AsIn₇S₄₈Sb₂₄ [Cm] was studied in r²SCAN+rVV10, where its cell volume equals 4186 Å³, its number of formula units Z equals 2 and its volume per atom equals 26.16 Å³.
half-Heusler BiCoZr was studied in DFT (PBEsol), where its cell volume equals 231.5 Å³, its number of atoms in the cell equals 12 and its volume per atom equals 19.29 Å³.